Calculations on Mo1 W3 [Pm-3n, cubic] with revPBE yield a unit-cell volume (8 atoms) of 132.1 Å³.
Calculations on Ca1 Hf2 O6 Sr1 [Amm2, orthorhombic] with MACE-MPA-0 (machine-learned potential) yield a unit-cell volume of 283.3 Å³ and a number of formula units Z of 2.
Calculations on N2 O1 Ti2 [Cmc21, orthorhombic] with OFR2 yield a unit-cell volume (20 atoms) of 326.1 Å³.
Calculations on B2 N1 P1 [R3m, rhombohedral] with DFT-PBEsol yield a unit-cell volume (hexagonal axes) of 104.5 Å³, a number of formula units Z of 3 and a volume per atom of 8.708 Å³.
Calculations on B3AlN3As [P3m1] with DFT-r2SCAN yield a unit-cell volume of 143.4 Å³, a number of atoms in the cell of 16 and a volume per atom of 8.964 Å³.
With PET-OMAD-S (machine-learned potential), we obtain for Mo7 Ta1 [Cmmm, orthorhombic] a unit-cell volume of 249.2 Å³, a number of atoms in the cell of 16 and a volume per atom of 15.58 Å³.
Calculations on As1 Sb1 Te3 [C2/m, monoclinic] with r²SCAN+D3(BJ) yield a unit-cell volume of 626.4 Å³ and a number of formula units Z of 4.
Calculations on BaTiO3 [Amm2] with MS2 (remark: doubtful) yield a unit-cell volume of 127.3 Å³ and a number of atoms in the cell of 10.
Calculations on Nb9O21(AsO4) [I-4] with r²SCAN+rVV10 yield a unit-cell volume (Z = 2) of 941.5 Å³.
With DFT-r2SCAN, we obtain for La2PtGe3 [Imm2] a unit-cell volume (Z = 2) of 278.9 Å³.
With PBEsol+D3, we obtain for H1 I1 Na2 [P4/mmm, tetragonal] a unit-cell volume (Z = 1) of 104.3 Å³.
Calculations on Hf1 O6 Sr2 Ti1 [P4/mmm, tetragonal] with WC yield a unit-cell volume of 128.7 Å³ and a number of atoms in the cell of 10.